DFT results

1. rhombohedral Ba4Ir3LuO12 [R-3m]: DFT (r2SCAN) avg. Bader charge (Ba) 1.62 e, avg. Bader charge (Lu) 2.17 e, avg. Bader charge (Ir) 1.74 e, avg. Bader charge (O) -1.16 e
2. monoclinic AlMn2Pd3 [P2/m]: DFT (r2SCAN) DOS(EF) 0.33 per eV per atom
3. tungstenite (S2W) [P63/mmc], complex of an interstitial H atom and an interstitial H atom: DFT (r2SCAN) binding energy of the complex (positive means attraction) for (H_i–H_i)[0] from H_i[0] + H_i[0] 2.69 eV
4. trigonal AlFe2O6 [P321]: DFT (r2SCAN) cell volume per atom 8.9 Å³ per atom
5. CsMgAsO4 [R-3]: r2SCAN shifted to the HSE06 gap direct absorption onset at α = 1 μm⁻¹ 6.05 eV, computed E_onset − Eg 0.42 eV, direct absorption onset at α = 10 μm⁻¹ 6.64 eV, 589 nm absorption coefficient due to k-conserving transitions 0.00 per μm, ideal solar cell efficiency for a 0.5 μm thick absorber with direct absorption only 0.0 %
6. inverse Heusler CoMn2Si [F-43m]: DFT (r2SCAN) (remark: doubtful) total magnetic moment per atom 0.75 μ_B/atom
7. LaPdAs [P-6m2]: DFT (r2SCAN) average interband contribution to Im(ε) in the 800–2500 nm range 5.2
8. stannite-type Cu2SiTe4Zn, vacancy on the Cu sublattice, optimal growth conditions for forming the defect: r2SCAN+rVV10 with HSE06 band edges ΔHf (EF = E_VBM + Eg/2) -0.07 eV
9. monoclinic Ag6Au5Pt [C2/m]: DFT (r2SCAN) avg. Bader charge (Pt) -0.29 e, avg. Bader charge (Ag) 0.18 e, avg. Bader charge (Au) -0.16 e
10. orthorhombic CuNbO3 [Pnma]: DFT (r2SCAN) (remark: has imaginary modes) most negative phonon frequency -100 1/cm, ω_max 800 1/cm
11. tetragonal Bi2ILaO4 [P4/mmm]: DFT (r2SCAN) shear modulus G 35.2 GPa, modulus of elasticity in tension 89.7 GPa, Poisson's ratio ν 0.27, ρ_calc 7.89 g/cm3, hydrostatic bulk modulus 60.4 GPa, universal anisotropy index A^U 1.3
12. trigonal Br6LiPtRb [P312]: r2SCAN+rVV10 shifted to the HSE06 gap RI at 589 nm (polarization ⊥ c) 2.20, n (E ∥ c, λ = 589 nm) 2.10